Q: What does r2SCAN give for monoclinic AuAsO$_4$ [C2/c, no. 15]?
A: The E$_{hull}$ is 0.0 meV per atom, the cohesive energy of the solid is 3.75 eV/atom, the calculated density is 6.06 g cm⁻³ and the formation energy with SOC is -0.825 eV/atom.

Task: estimate the r2SCAN result for trigonal Ca$_2$BaO$_3$ [P-3m1, no. 164] (absolute temperature 300 K).
Answer: 50% quantile of the κ$_L$-weighted phonon frequency distribution 82 cm^-1 and 90% quantile of the κ$_L$-weighted phonon frequency distribution 277 cm^-1

Q: What does r2SCAN with HSE06 band edges give for a C substitutional on As (C$_{As}$) in rhombohedral AlZnAsS [R3m, no. 160]?
A: The (0/-1) acceptor level above the valence band is 0.08 eV and the (0/-1) acceptor level below the conduction band is 2.19 eV.

Q: What does r2SCAN+SOC give for La2GaSi3 [C2]?
A: The average DOS within approximately ±0.4 eV of the Fermi level is 0.380 states/eV per atom.

Q: What does HSE06 give for the (311) surface of LiZnN [F-43m] (ending in half a plane of Li over Zn, from the bulk band edges)?
A: The valence band maximum below the vacuum level is 3.80 eV.

Task: estimate the r2SCAN result for monoclinic InZr$_2$ [C2/m, no. 12].
Answer: plasma frequency ω$_p$ 3.09 eV, Fermi-surface rms average of v$_F$ 4.03 ×10⁵ m/s, ρλ 22.2 ×10⁻¹⁶ Ω m², lowest free-carrier plasma energy 2.03 eV, maximum Drude plasma frequency 3.79 eV and resistivity–mean free path product along the best axis 16.8 ×10⁻¹⁶ Ω m²

Q: What does r2SCAN give for Ta5NbC6 [C2/m]?
A: The σ$_{abs}$/V for a small spherical nanoparticle in water at λ = 400–700 nm is 28 μm²/μm³ and the σ$_{abs}$/V for a small spherical nanoparticle in water at λ = 700–1350 nm is 3.6 μm²/μm³.

Q: What does HISS give for monoclinic Ta$_2$Se$_3$ [P2$_1$/m, no. 11] (under biaxial strain of +1.5% in the (001) plane)?
A: The average volume per atom is 20.4 Å³/atom.

Task: estimate the r2SCAN result for monoclinic Ga$_2$InZn$_3$ [C2/m, no. 12].
Answer: maximum ρλ over the transport axes 13.6 ×10⁻¹⁶ Ω m²

Q: What does r2SCAN give for Ni migration by the interstitial mechanism in C [Fd-3m] (diamond-cubic, charge 0)?
A: The ΔE$_m$ for 3D migration is 0.42 eV.

Task: estimate the r2SCAN+U result for hexagonal MnLiBO$_3$.
Answer: c$_V$(298 K) 0.815 J/(g K)

Q: What does WC give for Sr3ZnN2O [P4/mmm]?
A: The formation energy per atom is -1.25 eV/atom.

Task: estimate the HSE06 with spin–orbit coupling result for a GaAs/Zn$_x$Mg$_{1-x}$S (x = 0.375) heterostructure on a (110) GaAs substrate (remark: this method failed a lab check: barrier for electrons).
Answer: E$_c$(Zn$_{0.375}$Mg$_{0.625}$S) - E$_c$(GaAs) 0.307 eV

Q: What does r2SCAN give for hexagonal SnCuNd$_3$S$_7$ [P6$_3$, no. 173] (remark: signs depend on the cell's orientation)?
A: The d14 coefficient is 1.2 pC/N, the d15 coefficient is 4.5 pC/N, the d31 coefficient is 30.4 pC/N and the d33 coefficient is -84.8 pC/N.

Task: estimate the r2SCAN+rVV10 result for Li4Y3NpTe8 [R-3m].
Answer: EFG V$_{zz}$ (Y) -0.37 ×10²¹ V/m² and EFG asymmetry parameter η at the Y site 0.69

Q: What does r2SCAN give for orthorhombic FePSe [Pmn2$_1$, no. 31]?
A: The EFG V$_{zz}$ (Fe) is -9.00 ×10²¹ V/m², the EFG asymmetry parameter η at the Fe site is 0.58, the EFG V$_{zz}$ (P) is 9.62 ×10²¹ V/m², the EFG asymmetry parameter η at the P site is 0.70, the EFG V$_{zz}$ (Se) is 14.6 ×10²¹ V/m² and the EFG asymmetry parameter η at the Se site is 0.11.

Task: estimate the SevenNet-l3i5 (machine-learned potential) result for Ni9AuSn2 [P4/mmm].
Answer: formation energy per atom -0.11 eV/atom

Task: estimate the r2SCAN result for rhombohedral ZrNi$_3$S$_3$ [R-3, no. 148].
Answer: avg. Bader vol. (Ni) 11.3 Å³, avg. Bader vol. (Zr) 12.8 Å³ and avg. Bader vol. (S) 19.1 Å³

Q: What does PET-MAD-S 1.6 (machine-learned potential) give for tetragonal ScAg$_2$BO$_4$ [I-4, no. 82] (under +1.2% shear between [100] and [001])?
A: The strain energy is -0.045 meV per atom and the shear component of the stress tensor is 0.054 GPa.

Task: estimate the r2SCAN result for tetragonal ZnIr$_5$Y$_2$B$_2$ [P4/mbm, no. 127] (remark: metallic, and in good metals electrons carry most of the heat).
Answer: B/G 2.72, longitudinal speed of sound 4.68 km s⁻¹, transverse wave speed c$_T$ 2.32 km s⁻¹, v$_m$ 2.61 km s⁻¹, θ$_D$ 320 K and κ$_{min}$ 0.88 W m-1 K-1

Task: estimate the r2SCAN result for monoclinic TiTh$_2$O$_6$ [C2/c, no. 15].
Answer: theoretical direct gap E$_g$^dir 4.21 eV and theoretical band-gap energy (incl. SOC) 4.06 eV

Task: estimate the PET-MAD-S 1.6 (machine-learned potential) result for tetragonal Cd$_3$BeTe$_4$ [I-42m, no. 121] (under +3.38% shear between [100] and [001]).
Answer: strain energy 2.536 meV per atom and shear component of the stress tensor 0.787 GPa

Task: estimate the PBEsol result for Pb2SiS4 [Ama2].
Answer: lowest optical-branch frequency at the BZ center (negative for an imaginary mode) 26.95 cm^-1, one-third of the trace of the high-frequency dielectric tensor 9.158 and n$_∞$ (orientational average) 3.026

Task: estimate the PBEsol result for BaLaZn2Si2 [P-3m1] (+1% biaxial strain in the (0001) plane).
Answer: lowest optical-branch frequency at the BZ center (negative for an imaginary mode) 71.94 cm^-1